First-principles data

## FeLa (space group R-3m, #166)
PBEsol results
bulk modulus: 29 GPa

## YAu2Si2 (space group I4/mmm)
r2SCAN results
electron phonon coupling lambda: 0.39
three lowest branches share of lambda: 27 %
superconducting temperature: 0.17 K
superconducting temperature anisotropic: 0.19 K
superconducting temperature by McMillan's formula: 0.20 K
superconducting temperature by Allen and Dynes formula: 0.20 K

## FeRe<sub>3</sub>B<sub>4</sub> (space group Pm, #6)
BEEF-vdW results
net magnetic moment: 0.24 μB per atom

## cinnabar-type mercuric oxide
r2SCAN+rVV10 results
field gradient Vzz (O): -11.7 ×10²¹ V/m²
field gradient's asymmetry (O): 0.43
quadrupole coupling size (O): 7.25 MHz
highest NQR line (O): 2.10 MHz